DFT results

Within r²SCAN, Mg6HgCd2 (space group P-62m) is found to have a Mg–Hg nearest-neighbor distance of 2.87 Å and a Mg–Cd nearest-neighbor distance of 2.94 Å. N-type carriers in calcium tellurate (space group Pbcn) was studied in HSE06 with spin–orbit coupling, where its highest power factor normalised by the relaxation time at 300 K equals 3.0 ×10¹⁰ W/(m K² s), its highest power factor normalised by the relaxation time at 600 K equals 8.3 ×10¹⁰ W/(m K² s) and its highest power factor normalised by the relaxation time at 900 K equals 14 ×10¹⁰ W/(m K² s).